Simulation summary

crystal & space group & system & functional & remark & result \\
\hline
Al$_{3}$Ir & P6$_{3}$/mmc & n-type carriers & HSE06 + spin-orbit coupling & - & Seebeck coefficient (1e+18 cm⁻³ doping, 300 K) -4 μV/K; Seebeck coefficient (1e+19 cm⁻³ doping, 300 K) -4 μV/K; Seebeck coefficient (1e+20 cm⁻³ doping, 300 K) -4 μV/K; Seebeck coefficient (1e+21 cm⁻³ doping, 300 K) -3 μV/K \\
MoO$_{3}$ & Pna2$_{1}$ & n-type carriers & HSE06 + spin-orbit coupling & - & Seebeck coefficient (1e+18 cm⁻³ doping, 300 K) -546 μV/K; Seebeck coefficient (1e+19 cm⁻³ doping, 300 K) -352 μV/K; Seebeck coefficient (1e+20 cm⁻³ doping, 300 K) -188 μV/K; Seebeck coefficient (1e+21 cm⁻³ doping, 300 K) -69 μV/K \\
AlGaAg$_{2}$Se$_{4}$ & I-4 & n-type carriers & HSE06 + spin-orbit coupling & - & Seebeck coefficient (1e+18 cm⁻³ doping, 300 K) -253 μV/K; Seebeck coefficient (1e+19 cm⁻³ doping, 300 K) -92 μV/K; Seebeck coefficient (1e+20 cm⁻³ doping, 300 K) -25 μV/K \\
Sr$_{3}$P$_{6}$O$_{6}$N$_{8}$ & P-3 & n-type carriers & HSE06 + spin-orbit coupling & - & Seebeck coefficient (1e+18 cm⁻³ doping, 300 K) -441 μV/K; Seebeck coefficient (1e+19 cm⁻³ doping, 300 K) -248 μV/K; Seebeck coefficient (1e+20 cm⁻³ doping, 300 K) -92 μV/K; Seebeck coefficient (1e+21 cm⁻³ doping, 300 K) -53 μV/K \\
Na5GaGe2 & P21/m & electrons & r2SCAN + spin-orbit coupling & The undoped crystal's own electrons and holes change the coefficient by 10 μV/K or more up to 10¹⁸ per cm³ at 600 K and up to 10¹⁹ at 900 K, and the second set's often at heavier doping and lower temperature too. Those values hang on the gap, and on giving electrons and holes the same relaxation time. r2SCAN usually makes a gap too narrow. HSE06 gives these bands a gap of 0.38 eV & Seebeck coefficient (1e+18 cm⁻³ doping, 300 K) -259 μV/K; Seebeck coefficient (1e+19 cm⁻³ doping, 300 K) -103 μV/K; Seebeck coefficient (1e+20 cm⁻³ doping, 300 K) -90 μV/K; Seebeck coefficient (1e+21 cm⁻³ doping, 300 K) -40 μV/K \\
ZnCu$_{2}$Sr$_{2}$O$_{2}$Se$_{2}$ & I4/mmm & n-type carriers & HSE06 + spin-orbit coupling & - & Seebeck coefficient (1e+18 cm⁻³ doping, 300 K) -284 μV/K; Seebeck coefficient (1e+19 cm⁻³ doping, 300 K) -114 μV/K; Seebeck coefficient (1e+20 cm⁻³ doping, 300 K) -30 μV/K \\
ScCu$_{2}$YTe$_{4}$ & P2/m & hole-type charge carriers & HSE06 + spin-orbit coupling & - & Seebeck coefficient (1e+18 cm⁻³ doping, 300 K) 349 μV/K; Seebeck coefficient (1e+19 cm⁻³ doping, 300 K) 171 μV/K; Seebeck coefficient (1e+20 cm⁻³ doping, 300 K) 71 μV/K \\
C4H12CaO10 & P-1 & electrons & r2SCAN + spin-orbit coupling & The electrons are so heavy that they may hop rather than move in bands, which the calculation assumes & Seebeck coefficient (1e+18 cm⁻³ doping, 300 K) -686 μV/K; Seebeck coefficient (1e+19 cm⁻³ doping, 300 K) -488 μV/K; Seebeck coefficient (1e+20 cm⁻³ doping, 300 K) -292 μV/K; Seebeck coefficient (1e+21 cm⁻³ doping, 300 K) -108 μV/K \\